DFT results

## triclinic C14H32Br6P2Se (P-1)
HSE06 hybrid DFT results
calculated least direct gap: 3.18 eV
calculated band gap with spin-orbit coupling: 3.10 eV